Simulation summary

## Al$_3$BaCu$_2$(110) slab (space group Cmcm), sites: 1
RPA, on RPBE's structures results
adsorption energy of H in the RPA: -0.78 eV